Computed values

1. CaYRh2 in Cmmm: r²SCAN conventional cell volume 158.8 Å³, number of formula units Z 2
2. LaTiNi2Ge2 in P-3m1: r²SCAN unit-cell volume (6 atoms) 103.9 Å³, volume per atom 17.31 Å³
3. Cs2KRbAs6 in Fmm2: PET-MAD-S 1.6 (machine-learned potential) volume of the conventional unit cell (40 atoms) 1491 Å³
4. ZnSiN2 in P3m1: MACE-MPA-0 (machine-learned potential) volume of the conventional unit cell (Z = 1) 43.43 Å³, volume per atom 10.86 Å³
5. TaMoC2 in P-3m1: SevenNet-0 (machine-learned potential) cell volume (4 atoms) 44.93 Å³, volume per atom 11.23 Å³
6. Be2CdZnTe4 in P3m1: r²SCAN volume of the conventional unit cell 216.9 Å³, number of formula units Z 1
7. Nb3B2 in P4/mbm: MACE-MPA-0 (machine-learned potential) unit cell volume (10 atoms) 128.1 Å³
8. LaAlO3 (lanthanum aluminate) in P21/m: r²SCAN unit-cell volume (Z = 2) 140.6 Å³
9. Ga4PN3 in P-43m: GGA-PBE volume of the unit cell (8 atoms) 110.6 Å³
10. NiRh4Ir5 in P4/mmm: r²SCAN unit cell volume 136.4 Å³, number of atoms in the cell 10, volume per atom 13.64 Å³
11. BaSn4 in P6/mmm: r²SCAN volume of the unit cell (15 atoms) 473.4 Å³
12. BaSrMnZn2As2O2 in I4mm: r²SCAN unit cell volume (Z = 2) 333.5 Å³
13. Sr8Ca7AuO16 in P-1: r2SCAN0 volume of the conventional unit cell (Z = 1) 493.4 Å³
14. Nb6Cu7 in R-3m: r²SCAN volume of the conventional unit cell (hexagonal axes, 39 atoms) 563.2 Å³
15. VW2NbS8 in Pmm2: PBE+D3(BJ) cell volume V (Z = 1) 210.2 Å³
16. B8As3PSb4 in I-4m2: GGA-PBEsol unit cell volume 492.0 Å³, number of atoms in the cell 32, volume per atom 15.37 Å³
17. AgIn2Sn in P4/mmm: r²SCAN volume of the conventional unit cell 94.36 Å³, number of atoms in the cell 4
18. Sc2BC2 in I4/mmm: revTPSS conventional cell volume 118.1 Å³, number of atoms in the cell 10
19. ScF3 (scandium fluoride) in P-3m1: r²SCAN cell volume (4 atoms) 48.03 Å³
20. Hg3Te2Cl2 in I213: r2SCAN+rVV10 volume of the unit cell (Z = 4) 807.5 Å³, volume per atom 28.84 Å³
21. chalcopyrite lithium indium telluride: DFT-LDA volume of the conventional unit cell 495.9 Å³, number of formula units Z 4
22. Eu3US6 in R-3: r2SCAN+rVV10 unit cell volume (hexagonal axes, Z = 6) 1649 Å³
23. Gd6Mg2Zn in Immm: GGA-PBE volume of the unit cell (Z = 2) 520.4 Å³, volume per atom 28.91 Å³
24. CsSr2SbO5 in Immm: vdW-DF3-opt1 unit-cell volume (Z = 2) 295.2 Å³, volume per atom 16.40 Å³
25. Ba2PtH4 in Pbcm: r²SCAN unit cell volume 516.0 Å³, number of atoms in the cell 28
26. EuPd2Si2 in I4/mmm: SevenNet-0 (machine-learned potential) unit cell volume 181.8 Å³, number of atoms in the cell 10
27. KSnSeS2 in P1: DFT-LDA unit cell volume (10 atoms) 268.3 Å³
28. Cs2HgSe2 in Pbam: r2SCAN+rVV10 cell volume 399.5 Å³, number of formula units Z 2
29. RhCd2 in P4/mmm: DFT-LDA conventional cell volume 59.36 Å³, number of formula units Z 1, volume per atom 19.79 Å³
30. Mg2TiC2 in P-3m1: r2SCANh volume of the unit cell 67.60 Å³, number of formula units Z 1
31. Nb2SnTe6 in C2/m: rVV10 cell volume (18 atoms) 540.4 Å³, volume per atom 30.02 Å³
32. CaLaPt in F-43m: r²SCAN volume of the unit cell (Z = 4) 355.0 Å³